Simulation summary

Calculations on TaZrPb<sub>2</sub>O<sub>6</sub> in P4/mmm, #123 with AM05 yield a unit cell volume of 136.9 Å³ and a number of formula units Z of 1.

With PBE+D3, we obtain for Al<sub>5</sub>Hg in P2/m, #10 a cell volume V (6 atoms) of 104.3 Å³ and a volume per atom of 17.38 Å³.

Calculations on Ga<sub>4</sub>Pd<sub>3</sub>RuSr<sub>2</sub> in P-4m2, #115 with GGA-PBEsol yield a unit-cell volume (Z = 1) of 193.0 Å³ and a volume per atom of 19.30 Å³.

Calculations on NaKH<sub>4</sub>N<sub>2</sub> in Pm, #6 with optB88-vdW yield a cell volume of 96.15 Å³ and a number of formula units Z of 1.

Calculations on Sc<sub>2</sub>CuAsS<sub>2</sub> in I-4m2, #119 with WC yield a cell volume (12 atoms) of 270.8 Å³.

Calculations on OsMn<sub>2</sub>C<sub>6</sub>As<sub>6</sub> in P-31m, #162 with SevenNet-l3i5 (machine-learned potential) yield a cell volume V of 329.7 Å³, a number of atoms in the cell of 15 and a volume per atom of 21.98 Å³.

Calculations on Y3AlC in Pm-3m with SCAN+rVV10 yield a unit cell volume of 115.7 Å³ and a number of formula units Z of 1.

With r²SCAN, we obtain for Sm2ONBr in P3m1 a cell volume V of 100.2 Å³, a number of atoms in the cell of 5 and a volume per atom of 20.03 Å³.